{"formula": "niobium molybdenum rhenium sulfide (Nb2MoReS8)", "sg": "#156", "xc": "HSE06", "magnetic moment per atom [μB/atom]": 0.2}
{"formula": "sodium cobalt scandium chloride (NaCoScCl6)", "sg": "#163", "xc": "r²SCAN+U", "local magnetic moment on Co [μB]": 2.69, "local magnetic moment on Cl [μB]": 0.03}
{"formula": "cubic Cu3TaSe4(110) on a cubic CdS(110) substrate", "xc": "r²SCAN+rVV10", "work of separation (WoS) [J/m²]": 0.689, "minimum interfacial distance [Å]": 2.19}
{"formula": "barium manganese mercury arsenide (Ba3Mn4Hg2As4)", "sg": "#139", "xc": "r2SCAN", "remark": "with spin-orbit coupling", "energy above the convex hull of competing phases [meV/atom]": 46}
{"formula": "potassium platinum fluoride (KPtF6)", "sg": "#148", "xc": "r2SCAN", "Curie point [K]": 88, "mean-field critical temperature [K]": 125, "θ_CW [K]": 125, "spin wave (SW) bandwidth W_SW [meV]": 136}
{"formula": "Al2 S2 Te1", "sg": "#109", "xc": "r²SCAN+rVV10 and r²SCAN", "electron Fröhlich coupling constant": 0.730, "electron polaron binding energy E_p [meV]": 32, "electron polaron effective mass [m₀]": 0.52, "hole polaron coupling constant (Froehlich alpha)": 1.69, "binding energy of the hole polaron [meV]": 75, "hole polaron effective mass [m₀]": 3.1}
{"formula": "amorphous Sn46Ga35Zn19 oxide", "xc": "r²SCAN+rVV10", "remark": "a learned potential made the glass", "amorphous limit of thermal conductivity (Cahill–Pohl) at 300 K [W/m·K]": 1.0, "Cahill-Pohl minimum thermal conductivity at high temperature [W/m·K]": 1.2, "longitudinal sound velocity v_l [km s⁻¹]": 5.48, "transverse sound velocity [km s⁻¹]": 2.84}
{"formula": "silver copper cobalt oxide (Ag2CuCoO4)", "sg": "#10", "xc": "r²SCAN+U", "average Ag Bader charge [e]": 0.54, "average Cu Bader charge [e]": 1.40, "average Co Bader charge [e]": 1.52, "average O Bader charge [e]": -1.00}
{"formula": "4H-SnSe2", "sg": "#186", "xc": "r²SCAN+rVV10", "bulk elastic modulus [GPa]": 32}
{"formula": "K2YSbTe4", "sg": "P2/m", "xc": "r²SCAN+rVV10", "formation energy relative to the convex hull [meV/atom]": 3, "crystal binding energy relative to isolated atoms [eV/atom]": 3.51, "mass density [g cm⁻³]": 4.73, "formation energy per atom including spin-orbit coupling [eV/atom]": -1.126}
{"formula": "barium yttrium silver selenide (Ba2YAg5Se6)", "sg": "#12", "xc": "r²SCAN+rVV10", "formation energy relative to the convex hull [meV/atom]": 0.0, "crystal binding energy relative to isolated atoms [eV/atom]": 4.10, "mass density [g cm⁻³]": 6.46}
{"formula": "PbPa2F11", "sg": "Ibam", "xc": "r2SCAN", "free-carrier plasma frequency [eV]": 0.14, "RMS Fermi velocity [×10⁵ m/s]": 0.17, "figure of merit ρ_0λ [×10⁻¹⁶ Ω m²]": 432, "lowest plasma frequency ω_p [eV]": 0.06, "max. plasma freq. [eV]": 0.19, "resistivity scaling figure of merit ρλ for the best axis [×10⁻¹⁶ Ω m²]": 258}